Calculated properties

- ScRuAl [I4mm]: DFT (r2SCAN) real dielectric function ε_1(633 nm) 12, imaginary permittivity ε″ at 633 nm 19
- TaTi2CN2 [Cm]: DFT (PBEsol) (remark: without LO-TO splitting) highest optical phonon frequency at Γ 638 cm⁻¹
- In2(CN2)3 [R-3c], vacant In site, chemical potentials set by the host's decomposition products: r2SCAN with HSE06 band edges E_form (E_F at midgap) 5.43 eV
- CaCl2 [Pbcn]: r2SCAN+rVV10 formation enthalpy -2.80 eV atom⁻¹; vs expt.: CaCl2 (Pnnm): formation enthalpy = -795.4 kJ/mol, or -2.748 eV/atom (298 K)
- Pt3GaB [P2_1/m]: DFT (r2SCAN) formation enthalpy -0.36 eV atom⁻¹
- SrAuZn3(100) slab [I4mm], 4.3 Å thick: HISS calculated energy band gap 0.00 eV
- ZrSn2O6 [P-31m]: hybrid DFT (HSE06) formation enthalpy -2.22 eV atom⁻¹
- cubic CdS(110) with an α-CdP2(100) overlayer: r2SCAN+rVV10 with HSE06 band edges valence-band edge of the film above that of the substrate 0.99 eV, conduction-band edge of the film above that of the substrate 0.99 eV
- Nd3DyS6 [R-3]: r2SCAN+rVV10 (remark: 4f levels left out) E_above_hull 67 meV per atom, D_calc 4.75 g cm⁻³
- Y7Cu3Te12 [P1]: an optimally tuned hybrid (PBE-based) optimally tuned short-range exact-exchange fraction 38.4 %, spread of the WF selected for tuning 3.24 Å²
- LaNi2Au [Pmma]: DFT (r2SCAN) R at λ = 450 nm 52 %, R at λ = 550 nm 54 %, R at λ = 633 nm 54 %, R at λ = 650 nm 55 %
- SrP3 [C2/m], O replacing P, Wyckoff 8j, (x, y, z) = (0.15, 0.25, 0.99), defect E_f minimized over growth conditions: r2SCAN with HSE06 band edges (remark: further charges may be stable) formation energy in the +1 charge state with the Fermi level at the valence band maximum 2.41 eV, formation energy in the 0 charge state with the Fermi level at the valence band maximum 2.65 eV, formation energy in the -1 charge state with the Fermi level at the valence band maximum 2.79 eV
- SrRhPdGa2 [P4/nmm]: DFT (r2SCAN) L* 81, redness (a*) 3, CIELAB b* (+ yellow, − blue) 4, chroma in the CIE L*a*b* colour space 5
- Ce2WMoN6 [P2_1/c]: DFT (r2SCAN) R at λ = 450 nm 42 %, R at λ = 550 nm 42 %, R at λ = 633 nm 42 %, R at λ = 650 nm 41 %
- Be2AlPSe2 [Cmc2_1]: r2SCAN with the gap of HSE06, with independent particles highest principal refractive index n_max (450 nm) 2.73
- Ag2Nb4O7(SeO3)4 [P-1]: DFT (r2SCAN) elastic constant C44 24.3 GPa, elastic constant C55 30.9 GPa, elastic constant C66 32.7 GPa, elastic constant C14 -2.1 GPa, elastic constant C15 0.5 GPa, elastic constant C16 9.8 GPa